r²SCAN+rVV10 run on PbBi2Se4 [R-3m] finished: cell volume V (hexagonal axes, Z = 3) = 608.8 Å³
r²SCAN run on V4MnRu [P4/mmm] finished: cell volume V (Z = 1) = 76.33 Å³
SevenNet-0 (machine-learned potential) run on Cu2HgSnS4 [I-42m] finished: cell volume V = 351.3 Å³, number of atoms in the cell = 16, volume per atom = 21.96 Å³
r²SCAN run on Ta2NbCN2 [P3m1] finished: cell volume V = 66.05 Å³, number of formula units Z = 1
r²SCAN run on Li4VO4F [P21] finished: cell volume V (Z = 2) = 208.2 Å³
r²SCAN run on SrCd2Sb2 [P-3m1] finished: cell volume V = 154.5 Å³, number of formula units Z = 1
PET-OMat-S (machine-learned potential) run on Sr2CuO3 [Immm] finished: cell volume V = 178.6 Å³, number of formula units Z = 2
r²SCAN+rVV10 run on TlSc2InS4 [P-6m2] finished: cell volume V = 181.0 Å³, number of formula units Z = 1, volume per atom = 22.62 Å³